DFT results

crystal  space group  theory  bulk elastic modulus [GPa]  expt.
HfNbB2  R-3m, no. 166  r2SCAN  206  -
AlSb (aluminum antimonide)  -  PBEsol  54  bulk modulus 59.2 GPa (298 K, adiabatic)
WP  I41md  PBEsol  261  -
hexagonal tungsten carbide  -  PET-OMAD-S (machine-learned potential)  369  bulk modulus 384 GPa (WC type)